AgAcRaS3 [C2/m, #12] was studied in r²SCAN, where its r2SCAN gap without the coupling equals 1.61 eV. Au<sub>2</sub>GeBi [#166] was studied in r²SCAN, where its field gradient Vzz (Ge) equals 4.90 ×10²¹ V/m², its field gradient's asymmetry (Ge) equals 0.00, its quadrupole coupling size (Ge) equals 23.2 MHz, its highest NQR line (Ge) equals 3.87 MHz, its field gradient Vzz (Bi) equals -4.84 ×10²¹ V/m² and its field gradient's asymmetry (Bi) equals 0.00. Within r²SCAN, MgAu<sub>2</sub>Al [#225] is found to have a states at the Fermi level of 0.25 per eV per atom. GaIn3AlN5 [R3m] (-2.25% uniaxial strain along [11-20]) was studied in HSE, where its lattice constant a equals 3.369 Å, its lattice constant c equals 41.73 Å, its density equals 6.309 g/cm³, its mean distance to the nearest neighbour equals 2.010 Å, its shortest distance from Ga to its first shell of neighbours equals 1.919 Å and its longest distance from Ga to its first shell of neighbours equals 2.044 Å. B19 WIr [Pmma] (at 600 K) was studied in r²SCAN, where its median speed (heat carriers along the worst direction) equals 1.4 km/s and its median lifetime (heat carriers along the worst direction) equals 15 ps. Within r2SCAN+rVV10, SnBiSb<sub>2</sub> [#166] is found to have a plasma frequency of 8.41 eV, a rms Fermi velocity of 13.3 ×10⁵ m/s, a resistivity times mean free path of 9.64 ×10⁻¹⁶ Ω m², a lowest plasma frequency of 8.27 eV, a highest plasma frequency of 8.67 eV and a resistivity times mean free path along best axis of 9.15 ×10⁻¹⁶ Ω m². Within HSE, vergasovaite (Cu<sub>3</sub>MoO<sub>5</sub>(SO<sub>4</sub>)) is found to have a computed least direct gap of 3.59 eV. LaZnAsSe [R-3m] was studied in r2SCAN+rVV10, where its isochoric specific heat at 298 K equals 0.269 J/(g K). KGdSe<sub>4</sub> [#125] was studied in r2SCAN+rVV10 shifted to the HSE06 gap, where its computed onset above band gap equals 1.03 eV, its onset of direct absorption at 10 per μm equals 2.72 eV, its direct absorption at 589 nm equals 0.00 per μm and its efficiency of an ideal solar cell 0.5 μm thick by direct absorption equals 7.8 %. Within r2SCAN+SOC, Hf<sub>2</sub>ON<sub>2</sub> [#1] is found to have a valence spin splitting of 26 meV, a conduction spin splitting of 0.00 meV and a conduction spin splitting coefficient α of 0.08 eV Å. Within r2SCAN+rVV10, C<sub>18</sub>H<sub>14</sub>F<sub>4</sub>I<sub>2</sub>N<sub>4</sub> [#12] is found to have an electrons per atom (filled shells, C 2p) of 2.6, a band centre from the valence band top (filled shells, C 2p) of -5.28 eV, an electrons per atom (filled shells, H 1s) of 0.6, a band centre from the valence band top (filled shells, H 1s) of -5.09 eV, an electrons per atom (filled shells, N 2p) of 3.6 and a band centre from the valence band top (filled shells, N 2p) of -3.59 eV. ZrTi5C6 [P-3m1] was studied in r²SCAN, where its lattice constant a equals 3.112 Å and its lattice constant c equals 15.21 Å.